Computed values

Task: estimate the r2SCAN+U result for Li5Ni3Sn2O10 in P-1.
Answer: θ<sub>CW</sub> 170 K

Task: estimate the r2SCAN+U result for eskolaite (Cr<sub>2</sub>O<sub>3</sub>).
Answer: percentage lattice strain Δa/a at 1% volume dilatation 0.34 and percent c-axis strain at 1% volumetric strain 0.33

Q: What does PBE0 give for the N<sub>i</sub>–H<sub>i</sub> center in m-HfO<sub>2</sub> (remark: H_i–N_i(-2) can rearrange into a lower defect; the host may rearrange around H_i–N_i(-2); H_i–N_i can rearrange into a lower defect)?
A: The (0/2−) thermodynamic transition level above the valence band edge is 3.71 eV.

Task: estimate the DFT (r2SCAN) result for Ti<sub>4</sub>ZrN in C2/c, #15.
Answer: DOS at E<sub>F</sub> 0.60 per eV per atom